{"formula": "Zr2MnIn", "sg": "P4/mmm", "case": "at 7.5 GPa", "xc": "PBEsol+DMFT", "largest long-lived d-shell local moment in the paramagnetic state [μ_B]": 2.938, "largest instantaneous d-shell moment m_inst [μ_B]": 3.260}
{"formula": "Ti3P-type La3Ge", "sg": "P42/n", "case": "(100) surface, ending in La over Ge", "xc": "r2SCAN", "outward relaxation of surface La atoms relative to the slab center [Å]": -0.12}
{"formula": "Sr2ErReO6", "sg": "Fm-3m", "xc": "r2SCAN", "reflectivity (450 nm) [%]": 13, "reflectivity (550 nm) [%]": 11, "reflectivity (633 nm) [%]": 9, "reflectivity (650 nm) [%]": 9}
{"formula": "strontium orthogermanate (Sr₂GeO₄)", "sg": "#70", "case": "oxygen-site carbon", "xc": "r2SCAN with HSE06 band edges", "remark": "further charges may be stable", "number of unpaired electrons (q = -2)": 0.00}
{"formula": "Ti₅Rh₄Pd (101) surface", "sg": "#123", "case": "film thickness 11.5 Å", "xc": "PBEsol", "mean density of states in a window of roughly ±0.2 eV centred on E_F [states/eV per atom]": 1.002}
{"formula": "Ba₃(CO₃)Cl₄", "sg": "#62", "xc": "r2SCAN", "incompressibility [GPa]": 35}
{"formula": "SrAu5", "sg": "P6/mmm", "case": "(11-21) surface, ending in half a plane of Au over SrAu4", "xc": "r2SCAN", "work function Φ [eV]": 4.08}
{"formula": "Pd3PtAu12", "sg": "P4/mmm", "xc": "r2SCAN", "mean ε2 over 800–2500 nm (interband only, no Drude term)": 13}
{"formula": "YRu₃AlSb", "sg": "#187", "xc": "AM05", "total magnetic moment per atom [Bohr magnetons per atom]": 0.00}
{"formula": "Cd₀.₄₃₇₅Zn₀.₅₆₂₅Se/Zn₀.₅₆₂₅Cd₀.₃₁₂₅Mg₀.₁₂₅Se heterojunction, (001) orientation, at the in-plane lattice constant of InP", "xc": "HSE06 + spin-orbit coupling", "CBO (Zn0.5625Cd0.3125Mg0.125Se relative to Cd0.4375Zn0.5625Se) [eV]": 0.138, "VBO (Cd0.4375Zn0.5625Se relative to Zn0.5625Cd0.3125Mg0.125Se) [eV]": 0.0817, "calculated E_g(Cd0.4375Zn0.5625Se) [eV]": 1.78, "calculated E_g(Zn₀.₅₆₂₅Cd₀.₃₁₂₅Mg₀.₁₂₅Se) [eV]": 2.00}
{"formula": "MgPb₂S₃", "sg": "#71", "xc": "PBEsol", "Voigt–Reuss–Hill shear modulus [GPa]": 30.67, "aggregate Young's modulus Y (VRH) [GPa]": 79.21, "Poisson's ratio (Voigt–Reuss–Hill average)": 0.291, "polycrystalline longitudinal sound velocity [km/s]": 4.027, "polycrystalline transverse sound velocity [km/s]": 2.185}
{"formula": "ScVP", "sg": "#62", "xc": "r2SCAN", "mean Bader effective charge Q_B of Sc [e]": 1.47, "mean Bader effective charge Q_B of V [e]": 0.48, "mean Bader effective charge Q_B of P [e]": -1.95}